Simulation summary

| Compound | Space group | Method | Remark | Result |
|---|---|---|---|---|
| triclinic SnSiS2Se2 | P1 | MACE-MPA-0 (machine-learned potential) | - | unit cell volume 338.9 Å³; number of formula units Z 2 |
| tetragonal K2MgSiS4 | P4/nbm | r2SCAN+rVV10 | - | cell volume V (Z = 2) 370.7 Å³ |
| tetragonal TiZn | P4/mmm | WC | - | unit cell volume 29.31 Å³; number of formula units Z 1; volume per atom 14.66 Å³ |
| orthorhombic NbV2N | C2221 | PBEsol | - | unit-cell volume 195.7 Å³; number of atoms in the cell 16 |
| orthorhombic SrCaGa4O8 | Imm2 | HSE06 | - | unit cell volume 381.6 Å³; number of formula units Z 2 |
| Li2SiO3 | Cmc21 | LDA | - | unit cell volume 231.0 Å³; number of formula units Z 4 |
| La5PdIn4 | P4/mmm | r2SCAN | - | unit cell volume (Z = 1) 295.5 Å³ |
| W5GeSi9 | Imm2 | PBEsol | - | cell volume V 407.0 Å³; number of formula units Z 2; volume per atom 13.57 Å³ |
| A15 V3Ge | Pm-3n | HSEsol | - | volume of the conventional unit cell 102.4 Å³; number of atoms in the cell 8 |
| monoclinic CuSe2Br | P21/c | r2SCAN+rVV10 | - | unit cell volume (Z = 4) 400.2 Å³ |
| monoclinic Ga5AlP2Sb4 | C2 | r2SCAN | - | unit cell volume 617.1 Å³; number of atoms in the cell 24; volume per atom 25.71 Å³ |
| zinc-blende LaN | - | PET-MAD-S 1.6 (machine-learned potential) | - | conventional cell volume (Z = 4) 172.3 Å³ |
| monoclinic Ca2Cu4SeO3 | Cm | PBEsol | - | unit-cell volume (20 atoms) 275.0 Å³ |
| trigonal Al3NiRu | P3m1 | MS0 | - | cell volume 72.47 Å³; number of atoms in the cell 5 |
| rhombohedral PbSb2Te4 | R-3m | LDA | - | unit cell volume (hexagonal axes, 21 atoms) 663.6 Å³ |
| NaTl-type LiZn | Fd-3m | PBEsol | doubtful | unit-cell volume 222.5 Å³; number of formula units Z 8 |
| Co5Cu7 | Cmmm | PBEsol | - | unit-cell volume (Z = 2) 262.2 Å³ |
| tetragonal Cs2AgF5 | P4/mmm | PET-MAD-S 1.6 (machine-learned potential) | - | cell volume V 177.1 Å³; number of atoms in the cell 8 |
| rock-salt SrPo | - | PBEsol | - | volume of the unit cell 309.1 Å³; number of formula units Z 4 |
| orthorhombic SrSnO3 | Pnma | r2SCAN | - | conventional cell volume (20 atoms) 265.2 Å³ |
| tetragonal CuZn2Ga | P4/mmm | r2SCAN+SOC | - | unit cell volume 56.84 Å³; number of formula units Z 1; volume per atom 14.21 Å³ |
| Sr2ScBiO6 | R-3 | MACE-MPA-0+D3(BJ) (machine-learned potential) | - | unit cell volume (hexagonal axes) 421.6 Å³; number of atoms in the cell 30 |
| rhombohedral KBiSe2 | R3m | MACE-MPA-0 (machine-learned potential) | - | volume of the conventional unit cell (hexagonal axes, 12 atoms) 379.1 Å³ |
| trigonal MnRh3Sb4 | P-31m | r2SCAN+rVV10 | - | conventional cell volume 466.3 Å³; number of formula units Z 3 |
| cubic Mg26CdSe27 | Fm-3m | r2SCANh | - | cell volume V 4428 Å³; number of formula units Z 4 |
| tetragonal Ba2IrNbO6 | P4/mmm | r2SCAN | - | conventional cell volume (10 atoms) 134.7 Å³ |
| orthorhombic FeIr5 | Cmmm | r2SCAN | - | cell volume 167.2 Å³; number of atoms in the cell 12; volume per atom 13.93 Å³ |
| tetragonal LaIr2Zn2 | I4/mmm | r2SCAN | - | unit cell volume 185.2 Å³; number of formula units Z 2 |
| trigonal TiSn3S5Se3 | P3m1 | optPBE-vdW | - | cell volume V (Z = 1) 295.6 Å³ |
| monoclinic ZnSnSe2 | P21/m | r2SCAN+rVV10 | - | unit-cell volume 1199 Å³; number of formula units Z 12 |
| Ca3SiS | Imma | r2SCAN | - | unit-cell volume 569.8 Å³; number of atoms in the cell 20 |
| cubic TlF | Fm-3m | PBEsol | - | unit cell volume 168.0 Å³; number of formula units Z 4; volume per atom 21.00 Å³ |